r²SCAN run on ZnInGaO4 (R3m) finished: unit-cell volume (hexagonal axes, Z = 3) = 244.4 Å³
HSE run on Cd2Be4S5Se (R3m) finished: unit cell volume (hexagonal axes) = 652.7 Å³, number of formula units Z = 3, volume per atom = 18.13 Å³